Simulation summary

According to r²SCAN+U, scaled to measurement, CaIO6Y (space group No. 163) has a r2SCAN+U-derived photon energy of Mn(II) emission of 2.33 eV.
At the r²SCAN+U, scaled to measurement level, Mg2CdSeS2 (space group Cmc21) shows a r2SCAN+U-derived photon energy of Mn(II) emission of 2.38 eV.
At the r²SCAN+U, scaled to measurement level, magnesium scandium sulfide (space group No. 227) shows a r2SCAN+U-derived photon energy of Mn(II) emission of 2.39 eV.